Computed values

Q: What does r²SCAN give for Ca₁₂Ni₆In (Im3̄)?
A: The plasma frequency is 2.34 eV, the square root of the mean-square Fermi velocity is 3.52 ×10⁵ m/s, the ρ_0λ product is 32.4 ×10⁻¹⁶ Ω m² and the current spin polarisation P is -44 %.

Q: What does r²SCAN give for SmGa (Cmcm)?
A: The plasma frequency is 2.97 eV, the square root of the mean-square Fermi velocity is 3.53 ×10⁵ m/s, the ρ_0λ product is 20.9 ×10⁻¹⁶ Ω m², the lowest Drude plasma frequency is 2.50 eV, the largest intraband plasma frequency is 3.55 eV and the product of bulk resistivity and mean free path (ρ_0λ) along the optimal axis is 14.6 ×10⁻¹⁶ Ω m².

Task: estimate the r²SCAN result for V₅W₄Zn (P4/mmm).
Answer: plasma frequency 4.32 eV, square root of the mean-square Fermi velocity 3.78 ×10⁵ m/s, ρ_0λ product 11.1 ×10⁻¹⁶ Ω m², lowest Drude plasma frequency 2.10 eV, largest intraband plasma frequency 5.07 eV and product of bulk resistivity and mean free path (ρ_0λ) along the optimal axis 8.19 ×10⁻¹⁶ Ω m²

Task: estimate the r²SCAN result for ScW2Al4 (I4/mmm).
Answer: plasma frequency 3.91 eV, square root of the mean-square Fermi velocity 4.91 ×10⁵ m/s, ρ_0λ product 16.6 ×10⁻¹⁶ Ω m², lowest Drude plasma frequency 3.22 eV, largest intraband plasma frequency 4.21 eV and product of bulk resistivity and mean free path (ρ_0λ) along the optimal axis 14.0 ×10⁻¹⁶ Ω m²